DFT-r2SCAN predicts that orthorhombic NaSiON (No. 29) has a hull distance of 0.0 meV atom⁻¹, an atomization energy per atom of 5.26 eV atom⁻¹ and a crystallographic density Dx of 2.92 g/cm³.
r²SCAN+rVV10 with HSE06 band edges predicts that I4/mmm TaNi2(001) on top of Fm-3m MgO(100) (remark: this method failed a lab check: a barrier's change between two metals on one substrate) has an n-type SBH of 3.20 eV and a p-type SBH of 3.49 eV.